DFT results

La1 N1 Sc2 in R3̄m, No. 166 by MACE-MPA-0 (machine-learned potential) => unit cell volume (hexagonal axes) 243.6 Å³, number of atoms in the cell 12
Li7N2F in R3m by r²SCAN => cell volume (hexagonal axes, 30 atoms) 277.2 Å³
Mo1 V3 W1 in Cmcm, No. 63 by HSE => cell volume 279.2 Å³, number of formula units Z 4
body-centered cubic Nb by GFN1-xTB (tight binding) => volume of the unit cell 38.15 Å³, number of atoms in the cell 2
Bi1 Cl1 O2 Zn1 in P4mm, No. 99 by r2SCAN+D4 => unit cell volume (Z = 1) 88.45 Å³
Ag3 As2 K3 in R3̄m, No. 166 by GGA-PBEsol => cell volume V (hexagonal axes, 24 atoms) 643.1 Å³
Sr2Zn5Cd5 in P-6m2 by GGA-PBE => cell volume 272.9 Å³, number of formula units Z 1
Ag1 Na1 S2 Zn1 in P3m1, No. 156 by HSE => volume of the conventional unit cell 102.4 Å³, number of atoms in the cell 5
Ba2Ag4Cd5 in Fmmm by r²SCAN => unit-cell volume (44 atoms) 1142 Å³
Na1 O6 Rb1 Ta2 in Amm2, No. 38 by r²SCAN => cell volume V 254.6 Å³, number of formula units Z 2
Pb4 S1 Sn1 Te4 in R3m, No. 160 by GGA-PBEsol => unit cell volume (hexagonal axes, 30 atoms) 938.3 Å³, volume per atom 31.28 Å³
L12 ScPd3 in Pm-3m by r²SCAN => unit cell volume 62.76 Å³, number of formula units Z 1
Al12 Nb1 Ti3 in Im3̄m, No. 229 by r²SCAN => volume of the unit cell (Z = 2) 496.2 Å³, volume per atom 15.51 Å³
I1 La1 Si1 Th1 in P3m1, No. 156 by r²SCAN => cell volume 128.1 Å³, number of formula units Z 1
La1 Pu4 S5 in C2/m, No. 12 by r²SCAN => volume of the unit cell 464.2 Å³, number of formula units Z 2
K2 O9 Os2 in P2₁, No. 4 by r²SCAN => unit-cell volume (26 atoms) 410.3 Å³
Mn1 Zn2 in Fd3̄m, No. 227 by r²SCAN => cell volume 345.8 Å³, number of atoms in the cell 24, volume per atom 14.41 Å³
β-MgMoO4 in C2/m by vdW-DF-cx => conventional cell volume 650.4 Å³, number of atoms in the cell 48, volume per atom 13.55 Å³
Mo1 S6 V2 in R3̄, No. 148 by rVV10 => cell volume (hexagonal axes, 27 atoms) 481.7 Å³, volume per atom 17.84 Å³
C1 N2 Ta2 V1 in Amm2, No. 38 by MACE-MPA-0 (machine-learned potential) => conventional cell volume 133.0 Å³, number of atoms in the cell 12
Mg1 O8 Te3 in C2/c, No. 15 by r²SCAN => unit-cell volume (Z = 4) 596.2 Å³
In2Po5 in C2/m by r2SCAN+rVV10 => unit cell volume (Z = 2) 520.2 Å³, volume per atom 37.16 Å³
Bi1 Na2 S6 Ta1 in R3̄, No. 148 by GGA-PBEsol => volume of the conventional unit cell (hexagonal axes, 30 atoms) 684.2 Å³
Cs1 Hf8 N16 Zr4 in R3̄m, No. 166 by GGA-PBEsol => cell volume V (hexagonal axes) 1393 Å³, number of atoms in the cell 87, volume per atom 16.01 Å³